Calculated properties

Task: estimate the r2SCAN meta-GGA result for a random substitutional alloy of Sc0.5Lu0.5Ag4 [I4/m].
Answer: energy of mixing 1.2 meV/atom, interaction parameter of mixing Ω_mix 0.023 eV per shared site, crystal density 9.89 g/cm3 and excess volume relative to Vegard's law 0.0 %

Task: estimate the r²SCAN+rVV10 result for a random substitutional alloy of Ni0.25Pd0.75Te2 [P-3m1].
Answer: energy of mixing 4.0 meV/atom, interaction parameter of mixing Ω_mix 0.064 eV per shared site, crystal density 8.04 g/cm3 and excess volume relative to Vegard's law 0.3 %